First-principles data

formula & symmetry & case & theory & remark & result \\
\hline
orthorhombic Hf1 Ni2 Si2 Ti1 & Amm2 & - & PBEsol+DMFT & - & largest long-lived d-shell local moment in the paramagnetic state 0.103 μ_B; highest instantaneous on-site magnetic moment of the d electrons 1.624 μ_B; quasiparticle mass enhancement 1.157 \\
trigonal Mg5 Se4 Te1 & P3m1 & - & r²SCAN+rVV10 & - & theoretical E$_{g}$^dir (with SOC) 1.85 eV \\
tetragonal O6 Sn2 Ti1 & P4$_{2}$/mnm & calculated at 600 K & r²SCAN & - & frequency at 50% cumulative lattice thermal conductivity for 100 nm grains 103 cm⁻¹; frequency at 90% cumulative lattice thermal conductivity for 100 nm grains 275 cm⁻¹ \\
Sc4OsCl4 & C2/c & holes & HSE06 + SOC & - & 900 K Seebeck coefficient when doped to 1e+18 carriers per cubic centimeter 675 uV/K; 900 K Seebeck coefficient when doped to 1e+19 carriers per cubic centimeter 563 uV/K; 900 K Seebeck coefficient when doped to 1e+20 carriers per cubic centimeter 366 uV/K; 900 K Seebeck coefficient when doped to 1e+21 carriers per cubic centimeter 167 uV/K \\
orthorhombic Ag1 Ba1 Ga2 Mg1 & Imm2 & - & r²SCAN & - & absolute value of eQV_zz/h at the magnesium nucleus 3.05 MHz; max. NQR freq. (Mg) 0.873 MHz; principal component of the electric field gradient at the silver site 8.84 ×10²¹ V/m²; Ag quadrupolar asymmetry parameter η$_{Q}$ 0.22 \\
Cd4Te3S & Pmm2 & - & r²SCAN and r²SCAN+rVV10 & - & largest linear electro-optic coefficient 5.61 pm/V; largest EO figure of merit n³r 107 pm/V; largest electro-optic n³r normalised to the permittivity along the field 10.2 pm/V \\
tetragonal Ir5 Mn1 Rh2 & I4/mmm & - & HSE06 & - & theoretical band-gap energy 0.0 eV \\
LaMgGa & Pnma & - & r²SCAN & - & interband contribution to ε$_{2}$ at 0.5 eV 37; interband contribution to ε$_{2}$ at 0.75 eV 24; interband contribution to ε$_{2}$ at 1 eV 22; interband contribution to ε$_{2}$ at 1.25 eV 25; interband contribution to ε$_{2}$ at 1.5 eV 32; interband contribution to ε$_{2}$ at 2 eV 30 \\
TeSe & P1 & Te vacancy, site 1a at 0 0 0, in the growth that favours it most & r²SCAN+rVV10 with HSE06 band edges & further charges may be stable & E$_{form}$ at the VBM (q = +2) 1.11 eV; E$_{form}$ at the VBM (q = +1) 1.42 eV; E$_{form}$ at the VBM (q = 0) 1.31 eV; E$_{form}$ at the VBM (q = -1) 1.64 eV; E$_{form}$ at the VBM (q = -2) 1.78 eV \\
chalcopyrite CuInTe$_{2}$ & - & under +1.8% shear between [110] and [001] & PBEsol & without LO-TO splitting & highest Γ-point phonon frequency 180 cm⁻¹ \\
orthorhombic Co2 In1 Sm6 & Immm & - & r²SCAN & - & mean Sm Bader volume 25.4 Å3; mean Co Bader volume 24.6 Å3; mean In Bader volume 40.1 Å3 \\
AlAs0.8125Sb0.1875/Al0.6875Ga0.3125As0.6875Sb0.3125 on AlAs0.8125Sb0.1875(110) & - & - & HSE06 + SOC & - & E$_{c}$(second layer) - E$_{c}$(first layer) 0.171 eV; E$_{v}$(first layer) - E$_{v}$(second layer) -0.320 eV; theoretical band gap of the first layer 1.65 eV; theoretical band gap of the second layer 1.50 eV \\